Simulation summary

Q: What does r²SCAN give for Ni6GeTe2 [I4mm, no. 107]?
A: The plasma frequency is 3.56 eV, the rms Fermi velocity is 3.62 ×10⁵ m/s, the resistivity times mean free path is 15.0 ×10⁻¹⁶ Ω m², the lowest plasma frequency is 2.06 eV, the highest plasma frequency is 4.11 eV and the resistivity times mean free path along best axis is 11.3 ×10⁻¹⁶ Ω m².

Q: What does r²SCAN give for Sc3AgGa3 [C2/m, no. 12]?
A: The plasma frequency is 2.59 eV, the rms Fermi velocity is 2.70 ×10⁵ m/s, the resistivity times mean free path is 22.4 ×10⁻¹⁶ Ω m², the lowest plasma frequency is 2.09 eV, the highest plasma frequency is 2.95 eV and the resistivity times mean free path along best axis is 19.0 ×10⁻¹⁶ Ω m².

Q: What does r²SCAN give for Fe2Co [C2/m, no. 12]?
A: The plasma frequency is 6.23 eV, the rms Fermi velocity is 7.09 ×10⁵ m/s, the resistivity times mean free path is 11.1 ×10⁻¹⁶ Ω m², the lowest plasma frequency is 6.10 eV, the highest plasma frequency is 6.37 eV and the resistivity times mean free path along best axis is 10.7 ×10⁻¹⁶ Ω m².

Task: estimate the r2SCAN+rVV10 result for BiCrSe2 [P21/m, no. 11].
Answer: plasma frequency 4.34 eV, rms Fermi velocity 11.0 ×10⁵ m/s, resistivity times mean free path 29.1 ×10⁻¹⁶ Ω m², lowest plasma frequency 0.93 eV, highest plasma frequency 5.46 eV and resistivity times mean free path along best axis 18.4 ×10⁻¹⁶ Ω m²